rigid-ion Morse (force field) gives tetragonal MgZnO₂ (P4/mmm, No. 123) a cell volume V of 37.16 Å³ and a number of formula units Z of 1. r2SCAN gives orthorhombic BaLa₄ON₄ (Imm2, No. 44) a volume of the unit cell of 386.2 Å³ and a number of atoms in the cell of 20. PBEsol+U predicts that orthorhombic Cs₃TaO₂S₂ (Imm2, No. 44) has a cell volume V (16 atoms) of 549.7 Å³ and a volume per atom of 34.35 Å³. PBEsol predicts that tetragonal PdS (P4₂/mmc, No. 131) has a unit cell volume of 73.86 Å³ and a number of atoms in the cell of 4. r2SCAN gives orthorhombic Sr₂ZnAsSb (Cmc2₁, No. 36) a conventional cell volume of 605.2 Å³ and a number of atoms in the cell of 20. r2SCAN predicts that tetragonal Cu₂Ag₂Zn (I4/mmm, No. 139) has a unit cell volume of 141.8 Å³ and a number of atoms in the cell of 10. r2SCAN gives orthorhombic Sc₇Pd₂Te₂ (Imm2, No. 44) a unit cell volume of 495.4 Å³ and a number of formula units Z of 2. r²SCAN+rVV10 predicts that orthorhombic HfP₂S₇ (Fddd, No. 70) has a unit cell volume (Z = 16) of 3797 Å³ and a volume per atom of 23.73 Å³. r2SCAN predicts that tetragonal V₄Ru₅Cu (P4/mmm, No. 123) has a cell volume of 132.3 Å³ and a number of atoms in the cell of 10. PBEsol gives tetragonal ZrTiCu (P4/nmm, No. 129) a conventional cell volume (Z = 2) of 100.0 Å³ and a volume per atom of 16.67 Å³. PET-OMAD-S (machine-learned potential) gives hexagonal Zr₅Sn₃O (P6₃/mcm, No. 193) a cell volume V of 345.5 Å³, a number of formula units Z of 2 and a volume per atom of 19.19 Å³. PBE predicts that ZrMoGe2Si2 (Amm2) has a volume of the conventional unit cell (12 atoms) of 191.4 Å³. AM05 predicts that antiperovskite Ni₃CdN has a unit cell volume (Z = 1) of 54.75 Å³. TM predicts that hexagonal MgSn₅ (P6̄2m, No. 189) has a unit cell volume (Z = 1) of 148.1 Å³ and a volume per atom of 24.68 Å³. r²SCAN+rVV10 predicts that C13H16AuCl3N2 (P-1) has a conventional cell volume (Z = 2) of 737.8 Å³. PBE+D3(BJ) predicts that monoclinic WPtTe₄ (P2₁/m, No. 11) has a unit cell volume (12 atoms) of 299.9 Å³. r2SCAN predicts that monoclinic Al₂B₄AsP₅ (Cm, No. 8) has a unit cell volume of 355.6 Å³, a number of formula units Z of 2 and a volume per atom of 14.82 Å³. HSE06 predicts that hexagonal Sc₃Pt₂Ag₃ (P6̄2m, No. 189) has a volume of the unit cell (Z = 1) of 152.7 Å³. GFN1-xTB (tight binding) predicts that SnSi3Ge4 (Amm2) has a volume of the conventional unit cell of 386.2 Å³ and a number of atoms in the cell of 16. r²SCAN+rVV10 predicts that monoclinic LiLaEuSe₃ (C2/m, No. 12) has a cell volume V of 635.5 Å³ and a number of atoms in the cell of 24. WC gives trigonal MgCd₂Se₃ (P3̄m1, No. 164) a cell volume (Z = 1) of 130.4 Å³. LDA predicts that Tl4AgAlH8 (Cmmm) has a cell volume V of 434.0 Å³ and a number of formula units Z of 2. r2SCAN gives Cs4Pb3GeSb4 (Cm) a unit-cell volume of 1009 Å³ and a number of formula units Z of 2. PET-OMat-S (machine-learned potential) gives tetragonal Pb₃SnS₄ (P4/mmm, No. 123) a cell volume (8 atoms) of 212.3 Å³.